rhombohedral VHfO₃ (R-3); r²SCAN; total spin moment per formula unit 0.00 μB
KEuPd5Cu5 (Cmm2); GGA-PBEsol (remark: another spin order may be lower); total spin moment 6.62 μB per formula unit
trigonal Ti₃NiS₆ (P-31c); r²SCAN; total spin moment per formula unit 0.26 μB
delafossite CoPdO2 (R-3m); r²SCAN; magnetic moment 0.00 μB per formula unit
trigonal RhNiKBr₆ (P312); r²SCAN+U+rVV10; net magnetic moment 2.00 μB/formula unit
cubic ReW₂Ti (F-43m); r²SCAN; total magnetization 0.00 μB per formula unit
rhombohedral Ni₃PtCo₂ (R-3m); MS-PBEl; total spin moment 6.31 μB per formula unit
triclinic Ni₂BaSiO₆ (P1); r²SCAN+U; total spin moment 0.00 μB/formula unit
tetragonal RuSrO₄ (I4₁/a); GGA-PBE; total magnetic moment per formula unit 0.00 μB
Na2CuP (Cmcm); HSEsol; net magnetic moment 0.00 μB/formula unit
rhombohedral dilanthanum tritelluride (La₂Te₃) (R-3m); GGA-PBE; total magnetic moment 0.00 μB/formula unit
tetragonal TiThAsO (P4/nmm); r²SCAN; magnetic moment 0.00 μB per formula unit